Calculated properties

1. Na3FeB4O9 [P21/m, #11]: r2SCAN+U n(Fe 3d) per atom summed over filled states 5.7, centroid of the occupied Fe 3d PDOS (E_VBM = 0) -4.97 eV, n(B 2p) per atom summed over filled states 1.1, centroid of the occupied B 2p PDOS (E_VBM = 0) -4.85 eV, n(O 2p) per atom summed over filled states 5.0, centroid of the occupied O 2p PDOS (E_VBM = 0) -2.73 eV
2. Y3Pt3InSn2 [Amm2, #38]: r2SCAN formation energy -1.17 eV per atom
3. SrGe2F11 [Ima2, #46]: r2SCAN average net Bader charge per Sr atom 1.80 e, average net Bader charge per Ge atom 2.80 e, average net Bader charge per F atom -0.67 e
4. scheelite-type YTaO4, H interstitial defect (H_i): r2SCAN with HSE06 band edges transition level ε(+/-) measured from the VBM 4.03 eV, transition level ε(+/-) measured down from the CBM 2.03 eV
5. Ca3AlSb3 [Pnma, #62]: r2SCAN+rVV10 distance to the convex hull 0.0 meV atom⁻¹, atomization energy per atom 3.70 eV per atom, volumetric mass density 4.15 g/cc, formation energy per atom including spin-orbit coupling -1.020 eV per atom [lab value: density 4.14 g/cm³ (orthorhombic, calculated from X-ray cell)]
6. Ca2SeF2 [Fmmm]: PBE0 average volume per atom 17.6 Å^3/atom
7. Ba6RhPtAu2 [R3]: r2SCAN average net Bader charge per Ba atom 1.06 e, average net Bader charge per Rh atom -1.81 e, average net Bader charge per Pt atom -1.73 e, average net Bader charge per Au atom -1.41 e
8. film of RuAl(110) on ZrOS(110): r2SCAN+rVV10 (remark: this method failed a lab check: work of separation) interfacial work of separation 1.65 J/m^2
9. ZrTi2Ni4P4 [Pm, #6]: r2SCAN real permittivity ε′ at 633 nm 7.1, imaginary part of the dielectric function at 633 nm 21
10. YFe2Al [Pmma]: r2SCAN unscreened intraband plasma energy 3.38 eV, lowest bare plasma energy over all polarisations 2.89 eV, lowest-energy plasmon 14.66 eV, total solar absorptance of an opaque surface 42 %, visible transmittance T_vis at a film thickness of 10 nm 24 %, spectral width of the hyperbolic regime 0.00 eV
11. film of SnO2(101) on Ca2SnO4(010), lattice match 3: r2SCAN+rVV10 interfacial work of separation 1.48 J/m^2, minimum interfacial distance 2.05 Å, dipole potential step across the interface 2.36 eV
12. ZnCoP2O7 [P-1, #2]: r2SCAN+U total magnetic moment per atom 0.00 Bohr magnetons per atom
13. Ta2RuPt [P4/mmm, #123]: r2SCAN plasma frequency ωp 6.97 eV, Fermi-surface rms average of vF 6.45 ×10⁵ m/s, resistivity–mean free path product (ρλ) 6.83 ×10⁻¹⁶ Ω m², lowest plasma frequency ωp 6.89 eV, largest intraband plasma frequency 7.12 eV, resistivity–mean free path product along the best axis 6.75 ×10⁻¹⁶ Ω m²
14. K2ZnTe2 [Ibam, #72]: r2SCAN+rVV10 largest eigenvalue of κ_lat (r2SCAN, phonon BTE, T = 300 K) 1.63 W/(m·K)
15. Ni8N [Fm-3m]: PBEsol formation energy 0.02 eV per atom
16. WMoSe2S2 [P-6m2, #187], substitutional Nb on the W site (Nb_W), in the growth that favours it most: r2SCAN+rVV10 with HSE06 band edges formation energy in the 0 charge state with the Fermi level at the valence band maximum 0.04 eV, formation energy in the -1 charge state with the Fermi level at the valence band maximum 0.12 eV